{"compound": "Sr2CaSi2", "space_group": "Immm", "method": "r2SCAN", "CIE 1976 lightness": 76, "color coordinate a*": -1, "colour coordinate b*": 4, "C* (CIELAB color)": 4}
{"compound": "MgZn2Ga2", "space_group": "I4/mmm", "method": "r2SCAN", "CIE 1976 lightness": 88, "color coordinate a*": -1, "colour coordinate b*": -4, "C* (CIELAB color)": 4}
{"compound": "TaV2Co5", "space_group": "I4/mmm", "method": "r2SCAN", "CIE 1976 lightness": 79, "color coordinate a*": 2, "colour coordinate b*": 0.00, "C* (CIELAB color)": 2}
{"compound": "CaTi2Al20", "space_group": "Fd-3m", "method": "r2SCAN", "CIE 1976 lightness": 88, "color coordinate a*": 0.00, "colour coordinate b*": 1, "C* (CIELAB color)": 1}
{"compound": "Ca2Zn2Ga", "space_group": "Immm", "method": "r2SCAN", "CIE 1976 lightness": 86, "color coordinate a*": -2, "colour coordinate b*": 8, "C* (CIELAB color)": 8}
{"compound": "NbGaSb", "space_group": "P4/nmm", "method": "r2SCAN", "CIE 1976 lightness": 70, "color coordinate a*": -1, "colour coordinate b*": -7, "C* (CIELAB color)": 7}
{"compound": "Li3Pb", "space_group": "Fm-3m", "method": "r2SCAN", "CIE 1976 lightness": 47, "color coordinate a*": 54, "colour coordinate b*": -33, "C* (CIELAB color)": 64}
{"compound": "La2Ag4ZnGa3", "space_group": "P-4m2", "method": "r2SCAN", "CIE 1976 lightness": 81, "color coordinate a*": -3, "colour coordinate b*": 11, "C* (CIELAB color)": 11}
{"compound": "Mg4ZrNb3N8", "space_group": "R-3m", "method": "r2SCAN", "CIE 1976 lightness": 50, "color coordinate a*": -6, "colour coordinate b*": -22, "C* (CIELAB color)": 23}
{"compound": "BaMg2GaSi", "space_group": "I4mm", "method": "r2SCAN", "CIE 1976 lightness": 74, "color coordinate a*": 6, "colour coordinate b*": -2, "C* (CIELAB color)": 6}
{"compound": "Fe8Ir", "space_group": "I4/mmm", "method": "r2SCAN", "CIE 1976 lightness": 78, "color coordinate a*": 0.00, "colour coordinate b*": 3, "C* (CIELAB color)": 3}
{"compound": "Ca2LaAu3", "space_group": "Cmmm", "method": "r2SCAN", "CIE 1976 lightness": 83, "color coordinate a*": -11, "colour coordinate b*": 40, "C* (CIELAB color)": 42}
{"compound": "Sc3RhPd2Sn3", "space_group": "P-62m", "method": "r2SCAN", "CIE 1976 lightness": 78, "color coordinate a*": -2, "colour coordinate b*": 6, "C* (CIELAB color)": 7}
{"compound": "ZnScTe", "space_group": "R-3m", "method": "r²SCAN+rVV10", "CIE 1976 lightness": 65, "color coordinate a*": 1, "colour coordinate b*": -3, "C* (CIELAB color)": 3}
{"compound": "Nb3RhN", "space_group": "Cmcm", "method": "r2SCAN", "CIE 1976 lightness": 81, "color coordinate a*": -1, "colour coordinate b*": 4, "C* (CIELAB color)": 4}
{"compound": "FeRuP", "space_group": "P4/nmm", "method": "r2SCAN", "CIE 1976 lightness": 81, "color coordinate a*": -2, "colour coordinate b*": 1, "C* (CIELAB color)": 2}